TASK gives YSb3Se6 [P21/m, monoclinic] a calculated difference between the minimum direct gap and the fundamental gap with the TASK functional of 0.00 eV.